Simulation summary

Ge₂S₄F [Cmcm, #63] was studied in r2SCAN+rVV10, where its net moment per formula unit equals 0.00 μB.

K₄Na₄Ni₃Ga₄ [P3̄m1, #164] was studied in r2SCAN+rVV10, where its net moment per formula unit equals 0.00 μB.